Crystal  Symmetry  Theory  Result
TlSrSn2O6  Fm-3m, cubic  r²SCAN+rVV10  unit cell volume 531.2 Å³; number of formula units Z 4; volume per atom 13.28 Å³
YNb2O6  C2/m  r²SCAN+D3(BJ)  unit cell volume 242.2 Å³; number of atoms in the cell 18; volume per atom 13.46 Å³